Within DFT-r2SCAN, TiO(SO4) in C2/c is found to have a S-site Vzz of -2.04 ×10²¹ V/m², a ηQ(S) of 0.72, a S quadrupolar coupling constant CQ (absolute value) of 3.42 MHz and a highest S NQR frequency of 1.85 MHz.
SrAl2S4 in Cccm was studied in DFT-r2SCAN, where its thermal-expansion term (dE_g/dT)_TE at room temperature equals 0.04 meV/K, its band gap shift due to zero-point lattice expansion equals 4 meV and its thermal expansion contribution to the band gap renormalization at room temperature (including zero-point expansion) equals 13 meV.
Cs3Pu2Br9 in P-3m1 was studied in r2SCAN+U, where its magnitude of ms(Pu) with SOC equals 4.59 Bohr magnetons.
ordered Sr0.75Ca0.25B2O4 in Pba2, No. 32 was studied in DFT-r2SCAN, where its optical permittivity ε_opt equals 2.66, its minimum optical phonon frequency at q = 0 equals 55 1/cm and its highest optical phonon frequency for q → 0 including the nonanalytic term equals 1598 1/cm.